Simulation summary

When CrMnCoSi [F-43m] is calculated with DFT (r2SCAN), the net magnetic moment is 2.0 μB per formula unit.
When SnNiLi [F-43m, no. 216] is calculated with DFT (r2SCAN), the net magnetic moment is 0.00 μB per formula unit.
When CdCu3SbS5 [C2221, no. 20] is calculated with r2SCAN+rVV10, the total spin moment is 0.00 μB per formula unit.
We ran DFT (r2SCAN) on Ba2CoTaO6 [I4/mmm] and found that its total spin moment per formula unit is 0.00 μB.
When Ru3Ti4 [I4/mmm, no. 139] is calculated with DFT (r2SCAN), the magnetic moment is 0.00 μB/formula unit.
We ran optB86b-vdW on yttrium monocarbide (YC) [C2/m, no. 12] and found that its total spin moment is 0.00 μB/formula unit.
When Cu3PtSr4 [Pmm2, no. 25] is calculated with DFT-PBEsol, the total magnetic moment is 0.00 μB/formula unit.
When BC8N [Cc, no. 9] is calculated with DFT (r2SCAN), the magnetic moment is 0.00 μB/formula unit.
When Ca4PbO5 [I4] is calculated with hybrid DFT (HSE06), the total spin moment per formula unit is 0.00 μB.
We ran DFT-PBEsol on Co2SiGe [P4/mmm, no. 123] (remark: another spin order may be lower) and found that its magnetic moment is 1.20 μB/formula unit.
We ran r2SCAN+U on Fe2OF3 [Cmcm, no. 63] and found that its total magnetic moment is 1.00 μB per formula unit.
When VSn2Se5Te [P3m1, no. 156] is calculated with LDA+SOC (remark: another spin order may be lower), the magnetic moment per formula unit is 1.20 μB.